When intermetallic Cr4Rh4Ir5 [I4/m] is calculated with r2SCAN, the calculated band-gap energy is 0.00 eV.
We ran WC on intermetallic TiNbZn4 [F-43m] and found that its calculated band-gap energy is 0.00 eV.